Task: estimate the hybrid DFT (HSE06) result for Cd replacing Ga paired with Li replacing Ga in alpha-GaN.
Answer: binding energy Eb (EF = Ev + Eg/2, positive if bound) -0.56 eV and binding energy Eb (n-type limit, EF = Ec, positive if bound) -0.95 eV

Task: estimate the PBE0 result for Ga replacing Zr paired with Si replacing Zr in baddeleyite (ZrO2) (remark: a level of Ga_Zr–Si_Zr may be missing).
Answer: binding energy Eb ((Ga_Zr-Si_Zr) (q = 0) from Ga_Zr (q = 0) + Si_Zr (q = 0), positive if bound) 0.95 eV and binding energy Eb ((Ga_Zr-Si_Zr) (q = -1) from Ga_Zr (q = -1) + Si_Zr (q = 0), positive if bound) 0.72 eV